Calculated properties

Calculations on Mo with MS2 yield a unit cell volume of 30.98 Å³, a number of atoms in the cell of 2 and a volume per atom of 15.49 Å³.

Calculations on cubic MgYAuGa (F4̄3m) with HSE06 yield a volume of the conventional unit cell of 327.8 Å³ and a number of atoms in the cell of 16.

With PBEsol, we obtain for orthorhombic Rb₂AgBi (Cmcm) a unit-cell volume of 612.1 Å³ and a number of formula units Z of 4.

Calculations on tetragonal ZrZnSn₂ (P4/mmm) with PBEsol yield a volume of the conventional unit cell of 82.21 Å³ and a number of atoms in the cell of 4.

Calculations on TaRu3B (Pm-3m) with MS1 yield a unit cell volume (5 atoms) of 65.57 Å³.

With r2SCAN, we obtain for monoclinic ordered MgZr₀.₅Ti₀.₅N₂ (P2/m) a unit-cell volume of 85.06 Å³ and a number of atoms in the cell of 8.

Calculations on C15 HfCo2 (Fd-3m) with BLYP yield a unit cell volume (24 atoms) of 337.7 Å³.

Calculations on monoclinic W₄CuAgAl₆ (C2/m) with r2SCAN+rVV10 yield a unit-cell volume (Z = 2) of 354.5 Å³.

With r2SCAN+rVV10, we obtain for cubic ZrAuIn (F4̄3m) a volume of the unit cell of 267.6 Å³ and a number of formula units Z of 4.

Calculations on monoclinic ZnVF₅ (C2/c) with MACE-MPA-0 (machine-learned potential) yield a unit cell volume of 371.6 Å³, a number of formula units Z of 4 and a volume per atom of 13.27 Å³.

Calculations on CuIn (P63/mmc) with PBEsol yield a unit-cell volume (4 atoms) of 72.99 Å³.

With r2SCAN, we obtain for monoclinic PbBiO₂I (C2/m) a unit cell volume of 457.2 Å³, a number of atoms in the cell of 20 and a volume per atom of 22.86 Å³.

With vdW-DF3-opt2, we obtain for BaSn5 (P6/mmm) a unit-cell volume of 179.5 Å³ and a number of formula units Z of 1.

Calculations on trigonal BaIn₄P₄ (P3̄m1) with r2SCAN yield a unit cell volume (9 atoms) of 244.5 Å³.

Calculations on monoclinic Co₃Ni₅B₈ (Cm) with PET-OMat-S (machine-learned potential) yield a cell volume V (32 atoms) of 253.4 Å³.

With PBEsol, we obtain for L12 YAl₃ (Pm3̄m) a conventional cell volume of 75.32 Å³, a number of atoms in the cell of 4 and a volume per atom of 18.83 Å³.